- Ru2GeSi (space group P21): DFT (PBE) shortest distance from Ru to its first shell of neighbours 2.415 Å, longest distance from Ru to its first shell of neighbours 2.983 Å